Calculated properties

AlGaN2 (110) [wurtzite (10-10)] on top of ZrS2 (0001) | r²SCAN+rVV10 with HSE06 band edges | valence offset (film less substrate): 0.12 eV | conduction offset (film less substrate): 2.84 eV
intermetallic Ba3Rh4Zn4 [I-43m, no. 217] | r2SCAN meta-GGA | field gradient Vzz (Zn): -8.62 ×10²¹ V/m² | field gradient's asymmetry (Zn): 0.00 | quadrupole coupling size (Zn): 25.4 MHz | highest NQR line (Zn): 7.63 MHz
NaBHfO4 [I-4, no. 82], in the unit cell of NaBTiO4 | GGA-PBEsol | lowest optical phonon at the zone centre (negative if imaginary): 98.73 cm⁻¹
Ba4Ti3O10 (barium titanium oxide) [Fmm2, no. 42], vacancy on the oxygen sublattice (V_O), 8c position, (x, y, z) = (0, 0.07, 0.52), growth chemical potentials minimizing the defect's E_form | r²SCAN with HSE06 band edges (remark: further charges may be stable) | formation energy with Fermi level at valence band top (charge +2): -6.54 eV | formation energy with Fermi level at valence band top (charge +1): -3.26 eV
CsTlCl2 (cesium thallium chloride) [R-3m, no. 166] | r²SCAN+rVV10 | hole mass (in the ab plane): 2.3 m_e | hole mass (along c): 3.0 m_e
intermetallic LaRhSn2 [Cmcm, no. 63] | r2SCAN meta-GGA | states at the Fermi level: 0.45 per eV per atom
MnNbS2 [R3m] | r²SCAN+rVV10 | volume: 16 Å³/atom
Ce2SeF4 [R-3m] | r²SCAN+U and HSE06 | highest polar longitudinal frequency: 438 cm-1